r2SCAN shifted to the HSE06 gap run on SmTbN2 in #166 finished: ordinary refractive index at 589 nm = 2.81, refractive index n in the crystallographic c direction at λ = 589 nm = 2.80
r2SCAN+rVV10 shifted to the HSE06 gap run on SrCeAg2Br8 in #2 finished: refractive index n for 589 nm light polarised at 59° to the c axis = 1.91, refractive index n at 22° from [010] (λ = 589 nm) = 2.10, refractive index at 589 nm for light polarized at 41° to a = 2.29
r2SCAN+rVV10 shifted to the HSE06 gap run on C8H20S2Si2 in #2 finished: refractive index at 589 nm for light polarized at 33° to a = 1.67, refractive index n for 589 nm light polarised at 30° to the c axis = 1.70, refractive index n at 49° from [010] (λ = 589 nm) = 1.71
r2SCAN+rVV10 shifted to the HSE06 gap run on C18H10Cl2N2O4 in P21/c finished: n_b(589 nm) = 1.95, refractive index at 589 nm for light polarized at 32° to a = 2.24, refractive index n for 589 nm light polarised at 56° to the c axis = 2.58